Q: What does r²SCAN give for a CoScC₂(100) slab in P4/nmm, #129 (top layer CoScC2, then CoScC2)?
A: The workfunction is 3.91 eV.

Q: What does r²SCAN give for Al₃RhY₁₀ in P6₃/mmc, #194?
A: The formation energy E_f of the most favorable swap defect between two different elements is 0.73 eV.